First-principles data

At the r2SCAN+rVV10 level, InSiPS2 in P21212 shows a net magnetic moment of 0.00 μB/formula unit. According to DFT-r2SCAN, CuCd₂V₂O₈ in #2 has a total magnetic moment of 0.00 μB/formula unit. At the DFT-r2SCAN level, Hf2FePb in Cmcm (remark: another spin order may be lower) shows a total magnetic moment of 1.02 μB/formula unit. According to BEEF-vdW, cobalt thiophosphate in #12 (remark: in its own antiferromagnetic order) has a total spin moment of 0.00 μB per formula unit. According to DFT (LDA), Ce₃Te₄ in #220 has a total spin moment of 3.67 μB/formula unit. According to DFT-r2SCAN, TcSi₂CN₃ in #62 has a total spin moment of 0.00 μB/formula unit. According to DFT-PBE, BaMg₂Sn₂ in #129 has a magnetic moment of 0.00 μB/formula unit. According to DFT-r2SCAN, Ir₁₂Zn₁₂B in #8 has a net moment of 0.00 μB per formula unit. According to r2SCAN+rVV10, Sr₅ZrTi₄O₁₅ in #166 has a magnetic moment of 0.00 μB/formula unit. At the BLYP level, BaFe₂ZrO₆ in #123 (remark: another spin order may be lower) shows a total spin moment of 5.14 μB/formula unit. At the DFT-r2SCAN level, RhPt₉Zn₂ in #123 shows a total magnetic moment per formula unit of 0.00 μB. According to DFT-PBE, FeSb2O4 in P42/mbc (remark: in its own antiferromagnetic order) has a total spin moment per formula unit of 0.00 μB. At the r2SCAN+rVV10 level, Dy₃AgSiSe₇ in #173 (remark: 4f moments left out) shows a net moment per formula unit of 0.00 μB. According to DFT-PBEsol, Mg₂PtAl in #216 has a total spin moment per formula unit of 0.00 μB. At the DFT-r2SCAN level, HfZr₂Fe₄As₄ in #6 shows a net moment per formula unit of 0.00 μB. According to DFT-r2SCAN, rock-salt calcium sulphide in #225 has a total magnetic moment of 0.00 μB per formula unit. According to PBEsol+SOC, WMn₂Al in #123 (remark: doubtful; other calculations of this phase find no net moment) has a total magnetic moment of 0.69 μB/formula unit. At the DFT-r2SCAN level, Ti₅GaSb₂ in #140 shows a magnetic moment of 0.00 μB/formula unit. At the AM05 level, TiAu₅ in #65 (remark: another spin order may be lower) shows a magnetic moment of 0.62 μB/formula unit. At the MS-PBEl level, Fe₂Zn₃ in #164 (remark: another spin order may be lower) shows a magnetic moment per formula unit of 4.74 μB. According to PBEsol+U, MgCo₇O₈ in #156 (remark: not the ground state) has a total spin moment of 21.00 μB per formula unit. At the DFT-r2SCAN level, Cs₂Ir₅O₁₀ in #38 (remark: the magnetic order is undecided) shows a net moment of 3.00 μB/formula unit. At the AM05 level, FeNi₅ in #123 (remark: another spin order may be lower) shows a net moment per formula unit of 5.67 μB. According to r2SCAN+rVV10, Li₂SrI₄ in #65 has a total magnetic moment of 0.00 μB per formula unit. At the PBE0 level, BiSbF₆ in #8 shows a total magnetic moment per formula unit of 0.00 μB. According to DFT-r2SCAN, La₂Mn₂Co₁₅ in #166 has a total spin moment of 31.56 μB/formula unit. According to r2SCAN+rVV10, dipotassium oxalate in #14 has a total spin moment of 0.00 μB per formula unit. According to DFT-r2SCAN, GdAg2In in Fm-3m has a total spin moment per formula unit of 0.00 μB. At the DFT-r2SCAN level, Sc₂SnO₂ in #139 shows a total spin moment of 0.00 μB per formula unit. According to DFT-HSE06, LiPb₃SiSe₄Br₃ in #147 has a net moment of 0.00 μB per formula unit. According to r2SCAN+U, SrMoO₂ in #123 has a total magnetic moment of 0.00 μB per formula unit. According to DFT-PBE, LiPd in Fd-3m has a total magnetic moment of 0.00 μB/formula unit.